When Sr3V2H2O5 (space group Immm) is calculated with HSE06, the calculated band-gap energy is 2.6 eV.

We ran r2SCAN on YbCo2Al8 (space group Pbam) and found that its elastic stiffness C44 is 90.8 GPa, its elastic stiffness C55 is 85.0 GPa and its elastic stiffness C66 is 70.6 GPa.